Calculated properties

[rMS-RPBEl] cubic V7Ru in Im-3m, cubic: density of states N(E) averaged over approximately EF ± 0.2 eV = 1.408 states/eV per atom
[HSE] Mg2Zn3Te5 in I4/mmm: density of states N(E) averaged over approximately EF ± 0.2 eV = 0.253 states/eV per atom
[r²SCAN] V2GaO6 in C2/m: density of states N(E) averaged over approximately EF ± 0.2 eV = 0.290 states/eV per atom, near-EF spin polarization = 99.98 %, maximum local spin moment = 0.542 μ_B
[GGA-PBEsol] MgLuY in I4mm (remark: doubtful: the average over energy may be far from the value at the Fermi level itself, and can even change the other way): density of states N(E) averaged over approximately EF ± 0.2 eV = 1.602 states/eV per atom
[HSE] Ni2SnSb in P-6m2, +2.4% biaxial strain in the (0001) plane: density of states N(E) averaged over approximately EF ± 0.2 eV = 0.372 states/eV per atom, average band velocity magnitude at EF = 8.745 10⁵ m/s
[vdW-DF] cubic CaLaInGa(1 1 0) slab in F-43m, cubic, 10.7 Å thin film (remark: doubtful): density of states N(E) averaged over approximately EF ± 0.2 eV = 0.735 states/eV per atom
[DFT-LDA] tetragonal Mo4Cr in I4/m, tetragonal: density of states N(E) averaged over approximately EF ± 0.2 eV = 0.715 states/eV per atom
[TASK] orthorhombic LiUFe4As4 in Cmmm, orthorhombic (remark: doubtful): density of states N(E) averaged over approximately EF ± 0.2 eV = 0.654 states/eV per atom, near-EF spin polarization = -54.01 %, maximum local spin moment = 2.519 μ_B
[GGA-PBEsol] hexagonal Hf2GaN in P6_3/mmc, hexagonal, uniaxially strained by +1.5% along [1-100] (remark: doubtful): density of states N(E) averaged over approximately EF ± 0.2 eV = 0.297 states/eV per atom
[GGA-PBEsol] orthorhombic MnRePt6Ni in Fmm2, orthorhombic (remark: doubtful): density of states N(E) averaged over approximately EF ± 0.2 eV = 0.922 states/eV per atom, near-EF spin polarization = -11.50 %, maximum local spin moment = 2.770 μ_B
[BLYP] monoclinic Bi2SbS2 in C2/m, monoclinic, in the Bi2AsS2 lattice: density of states N(E) averaged over approximately EF ± 0.2 eV = 0.053 states/eV per atom
[r²SCAN] WMoRhCu in Pmmm, on the lattice of WMoRhPt: density of states N(E) averaged over approximately EF ± 0.2 eV = 0.951 states/eV per atom, average band velocity magnitude at EF = 3.607 10⁵ m/s, unscreened plasma energy averaged over polarisation directions = 5.813 eV, direction-averaged ρλ = 6.978 10⁻¹⁶ Ω m²
[r²SCAN+SOC] orthorhombic ErCoZn in Imma, orthorhombic: density of states N(E) averaged over approximately EF ± 0.2 eV = 0.797 states/eV per atom, maximum local spin moment = 2.710 μ_B, largest single-atom μ_orb (magnitude) = 0.970 μ_B
[r²SCAN] hexagonal TaCrAlC in P-6m2, hexagonal: density of states N(E) averaged over approximately EF ± 0.2 eV = 0.390 states/eV per atom, near-EF spin polarization = 25.57 %, maximum local spin moment = 1.878 μ_B
[optB88-vdW] trigonal TaNb2S3Se3 in P3m1, trigonal: density of states N(E) averaged over approximately EF ± 0.2 eV = 0.642 states/eV per atom
[DFT-LDA] cubic Mg2PdAg in Fm-3m, cubic: density of states N(E) averaged over approximately EF ± 0.2 eV = 0.319 states/eV per atom, average band velocity magnitude at EF = 11.02 10⁵ m/s
[HSE] CSi3 in P-3m1: density of states N(E) averaged over approximately EF ± 0.2 eV = 0.124 states/eV per atom
[HSE] monoclinic WZrSi2 in P2_1/m, monoclinic: density of states N(E) averaged over approximately EF ± 0.2 eV = 0.213 states/eV per atom
[HSE] trigonal Ta4W5 in P-3m1, trigonal: density of states N(E) averaged over approximately EF ± 0.2 eV = 0.589 states/eV per atom
[MGGAC] Zr3Sn, (001)-cut slab, ~10 Å thick, outermost Sn replaced by Ge: density of states N(E) averaged over approximately EF ± 0.2 eV = 1.031 states/eV per atom
[HISS+SOC] TiNb5NiPt in Pmm2: density of states N(E) averaged over approximately EF ± 0.2 eV = 0.530 states/eV per atom
[HISS+SOC] tetragonal RuNi2Ga3(1 0 1) slab in P4/mmm, tetragonal, 8.4 Å thin film: density of states N(E) averaged over approximately EF ± 0.2 eV = 0.271 states/eV per atom
[vdW-DF-C09] monoclinic ordered ZrI2Br0.5Cl0.5 in Pm, monoclinic, 3 GPa: density of states N(E) averaged over approximately EF ± 0.2 eV = 0.395 states/eV per atom
[r²SCAN+rVV10] quaternary Heusler CrFeCoGe in F-43m, -1.6% biaxial strain in the (001) plane: density of states N(E) averaged over approximately EF ± 0.2 eV = 0.537 states/eV per atom, average band velocity magnitude at EF = 1.737 10⁵ m/s, near-EF spin polarization = 93.56 %, maximum local spin moment = 2.014 μ_B, mL (most magnetic element) = -0.013 μ_B, strain-induced change in total energy = 2.525 meV atom⁻¹